Calculated properties

trigonal Pt2TiS6 [P-3m1] / r2SCAN+rVV10 / magnetic moment 0.00 μB per formula unit
KHfTa2N4 [P-3m1] / PBEsol / total spin moment 0.00 μB/formula unit
tetragonal Ta3Ru8Sn5 [P4/mmm] / r2SCAN / net moment m per formula unit 0.00 Bohr magnetons
cubic WGa4 [Im-3m] / r2SCAN / total spin moment 0.00 μB per formula unit
tetragonal Cu2Fe2PAs [P4mm] / r2SCAN (remark: another spin order may be lower) / total spin moment 0.63 μB per formula unit
rhombohedral GaVCGe [R3m] / revPBE / net moment 0.45 μB/formula unit
Mg3Co2 [P4132] / revTPSS / magnetic moment 2.69 μB/formula unit
CuAl2-type iron digermanide / r2SCAN (remark: in its own antiferromagnetic order) / net moment m per formula unit 0.00 Bohr magnetons
rutile ferrous fluoride [P4_2/mnm] / AM05 (remark: in its own antiferromagnetic order) / magnetic moment per formula unit 0.00 μB
monoclinic Cr2Al9 [P2_1/c] / r2SCAN (remark: another spin order may be lower) / total spin moment 2.55 μB/formula unit
cubic Pd3Sb [Fm-3m] / r2SCAN / magnetic moment 0.00 μB per formula unit
monoclinic TiSi39C40 [Cm] / r2SCAN / total magnetic moment 0.00 μB per formula unit
hollandite KRu4O8 / PBE / magnetic moment 0.00 μB per formula unit
orthorhombic MgRuGa [Pmmm] / r2SCAN / total magnetic moment per formula unit 0.00 μB
triclinic As8Se3S9 [P-1] / HSE06+D3 / magnetic moment 0.00 μB per formula unit
orthorhombic KLuSnO4 [Pmc2_1] / r2SCAN+rVV10 / net magnetic moment 0.00 μB per formula unit